First-principles data

Task: estimate the r2SCAN result for Ca4SbAsO [I4mm].
Answer: formation energy relative to the convex hull 1 meV/atom, cohesion energy 4.28 eV per atom, density ρ 3.64 g/cc and formation enthalpy with spin-orbit coupling -1.906 eV per atom

Q: What does r2SCAN give for intermetallic Hf3Cu2Al7 [R-3m, #166]?
A: The per-atom electron population of the occupied Hf(5d) states is 3.2, the mean energy of the filled hafnium 5d states measured from the Fermi level is -2.32 eV, the per-atom electron population of the occupied Cu(3d) states is 9.7, the mean energy of the filled copper 3d states measured from the Fermi level is -4.54 eV, the per-atom electron population of the occupied Al(3p) states is 2.4 and the mean energy of the filled aluminum 3p states measured from the Fermi level is -4.35 eV.

Q: What does r2SCAN give for BaMoTeO5F2 [P21/c]?
A: The modulus of rigidity is 21 GPa and the Young modulus is 54 GPa.

Q: What does r2SCAN give for the tantalum nickel aluminum nitride Ta3NiAl2N [Fd-3m, #227]?
A: The per-atom electron population of the occupied Ta(5d) states is 3.9, the mean energy of the filled tantalum 5d states measured from the Fermi level is -2.97 eV, the per-atom electron population of the occupied Ni(3d) states is 8.9, the mean energy of the filled nickel 3d states measured from the Fermi level is -2.40 eV, the per-atom electron population of the occupied Al(3p) states is 2.5 and the mean energy of the filled aluminum 3p states measured from the Fermi level is -3.73 eV.